Calculated properties

compound  space group  system  method  remark  result
Rb4ZnSb2  R-3m  -  r²SCAN+rVV10  -  density-of-states mass of conduction electrons 0.26 m₀; 300 K effective density of conduction-band states N<sub>C</sub> 3.3e+18 cm⁻³; gap to the next-higher conduction band 1.32 eV; hole effective mass m<sub>p</sub>* 3.1 m₀; valence-band density-of-states effective mass 8.1 m₀; hole effective density of states (Nv) at 300 K 5.8e+20 cm⁻³
La<sub>3</sub>Al<sub>15</sub>Zr<sub>5</sub>O<sub>37</sub>  Cc, No. 9  -  r²SCAN+D3(BJ)  doubtful: the cell isn't fully relaxed  V/N 11.0 Å^3/atom
zincblende Ge<sub>0.5</sub>Si<sub>0.5</sub>  F-43m, No. 216  Zr<sub>Si</sub>, at the defect's most favorable μ limit  r²SCAN with HSE06 band edges  -  defect formation energy at mid-gap 3.64 eV
Cu<sub>2</sub>FeAsO<sub>6</sub>  P1, No. 1  T = 600 K  r²SCAN+U  -  median mean free path of heat-carrying phonons 11 nm; median group velocity of heat-carrying phonons 3.4 km/s; τ<sub>median</sub> of heat-conducting phonons 2.9 ps
Ta<sub>2</sub>Nb<sub>3</sub>W<sub>3</sub>  Immm, No. 71  -  DFT-r2SCAN  -  bulk modulus B 227 GPa
thiospinel CuZr<sub>2</sub>S<sub>4</sub>  -  -  DFT-r2SCAN  -  V/N 20.1 Å^3/atom
α-Ga(100) on trigonal calcium iodide (0001)  -  -  r²SCAN+rVV10 with HSE06 band edges  this method failed a lab check: a barrier's change between two metals on one substrate  φ<sub>Bn</sub> 1.81 eV; φ<sub>Bp</sub> 2.47 eV
CoRhP  P4/nmm, No. 129  -  DFT-r2SCAN  -  interband ε<sub>2</sub> at 0.5 eV 54; interband ε<sub>2</sub> at 0.75 eV 37; interband ε<sub>2</sub> at 1 eV 20; interband ε<sub>2</sub> at 1.25 eV 12; interband ε<sub>2</sub> at 1.5 eV 13; interband ε<sub>2</sub> at 2 eV 18
Fe<sub>7</sub>Co<sub>2</sub>(01-11) surface  P-3m1, No. 164  -  DFT-r2SCAN  -  E<sub>surf</sub> 2.78 J/m^2
IrSn<sub>4</sub>(010) surface  Ccce, No. 68  5.7 Å thick film  DFT-PBEsol  doubtful  density of states N(E) averaged over approximately E<sub>F</sub> ± 0.2 eV 0.602 states/eV per atom
Ta2Mo  C2/m  (100) surface, 16.0 Å film  DFT-HSE06  -  work function φ 3.88 eV
amorphous Y0.8Ti0.2O1.6 on 4H-SiC  -  -  DFT-r2SCAN  a learned potential made the glass  gate insulator density ρ<sub>ins</sub> 4.732 g cm⁻³; electronic contribution to the insulator's dielectric constant 3.959